Sr4HfN4 (space group P-1, no. 2) by r2SCAN → Hf-site Vzz -16.6 ×10²¹ V/m², ηQ(Hf) 0.51, magnitude of the Hf quadrupole coupling constant 1352 MHz, max. NQR freq. (Hf) 282 MHz